1. perovskite Ti$_{3}$AlC, C 1s core level, reference: graphite, in space group 194: r2SCAN meta-GGA binding energy with respect to E$_{F}$ 281.96 eV, core-level binding energy shift -2.44 eV, initial-state shift -1.22 eV, final-state contribution to the core-level shift -1.22 eV
2. hexagonal tantalum disilicide, Si 2p3/2 core level: HSE06 hybrid DFT binding energy with respect to E$_{F}$ 99.42 eV
3. CaC2-type yttrium dicarbide, Y 3d5/2 core level: HSE06 hybrid DFT binding energy with respect to E$_{F}$ 155.49 eV
4. palladium gold antimonide (Pd$_{12}$Au$_{3}$Sb) in P4/mmm, Sb 3d core level, reference: antimony, in space group 166: r2SCAN meta-GGA binding energy with respect to E$_{F}$ 528.48 eV, core-level binding energy shift 0.28 eV, initial-state shift 0.12 eV, final-state contribution to the core-level shift 0.15 eV